| compound | symmetry | functional | unit cell volume (hexagonal axes) [Å³] | number of formula units Z | volume per atom [Å³] |
|---|---|---|---|---|---|
| RbBrF6 | R-3m | r²SCAN | 397.9 | 3 | 16.58 |